First-principles data

r²SCAN+rVV10 predicts that Be2(AsO4)(OH)·2H2O (P21/c) has a F$_{vib}$(50 K) of 166 meV/atom, a F$_{vib}$(100 K) of 165 meV/atom, a F$_{vib}$(200 K) of 160 meV/atom, a F$_{vib}$(298 K) of 150 meV/atom, a F$_{vib}$(600 K) of 95 meV/atom and a F$_{vib}$(1000 K) of -21 meV/atom.

BLYP gives FePd2Ni (I4/mmm) a magnetic moment of 1.11 Bohr magnetons per atom.

r²SCAN predicts that Sr$_{4}$Cu$_{3}$Mn$_{2}$O$_{4}$S$_{4}$ (Ibam) (remark: has imaginary modes) has a maximum imaginary frequency in the phonon spectrum (given as negative) of -97 cm⁻¹ and a phonon cutoff frequency of 527 cm⁻¹.

r²SCAN gives LaYPtCu (Amm2) a real part of the dielectric function at 633 nm of -2.9 and an imaginary part of the dielectric function at 633 nm of 10.